Formula  Symmetry  System  Theory  Remark  Result  lab value
Ti3Fe5As4  Pm  -  DFT-r2SCAN  -  computed band-gap energy 0.00 eV  -
AlAs1−xPx (x = 0.6875)/GaP heterostructure grown on GaP(110)  -  -  HSE06 + spin-orbit coupling  -  conduction band offset E_c(second layer) − E_c(first layer) 0.621 eV; valence band offset E_v(first layer) − E_v(second layer) -0.278 eV; computed band gap E_g of the first layer 1.875 eV; computed band gap E_g of the second layer 2.218 eV  -
(0 1 0)-oriented bismuth oxide surface  No. 60  7.8 Å slab  HISS  -  computed band-gap energy 4.11 eV  bulk Bi2O3 (tetragonal): band gap = 2.78 eV
Sm3Os  Pnma  (100) surface, ending in 2 Sm over Os  DFT-r2SCAN  -  specific surface energy 1.04 J/m^2  -
Ca2ZnN2  I4/mmm  (100) surface, 7.1 Å film  TPSS  doubtful: it includes the strain energy of another functional's geometry  specific surface energy 1.26 J/m^2  -
CuSrSb  No. 194  interstitial H (H_i)  DFT-HSE06  -  acceptor level (0/-) above E_v 0.00 eV; acceptor level (0/-) below E_c 0.40 eV  -
(1 0 0)-oriented SnPt5 surface  No. 12  16.7 Å slab  HISS  doubtful: it includes the strain energy of another functional's geometry  specific surface energy 1.89 J/m^2  -
Ba3SrPt2O9  P-3m1  -  DFT-r2SCAN  -  Curie point temperature 213 K; mean-field transition temperature T_MF 337 K; Curie–Weiss temperature 337 K; bandwidth of spin-wave excitations 384 meV  -